Calculated properties

Formula; Method; Segregation free energy at grain boundaries (ΔF_seg) [eV]; Strongest segregation energy [eV]; Solute-induced volume change ΔV per solute atom [Å3]
Rh host with P solute at T = 800 K; r2SCAN meta-GGA; -1.445; -1.975; -1.779
Cu host with S solute at T = 450 K; r2SCAN meta-GGA; -0.993; -1.27; 3.91
Cu host with Nb solute at T = 650 K; r2SCAN meta-GGA; -0.697; -0.826; 8.15
Mn in Ni at 750 K; r2SCAN meta-GGA; -0.214; -0.283; 2.660